DFT results

crystal; symmetry; functional; DOS(EF) [per eV per atom]
Ca3Mg3InGa2; No. 189; r2SCAN; 0.50
Sr2Ca3As3; No. 193; r2SCAN+rVV10; 0.091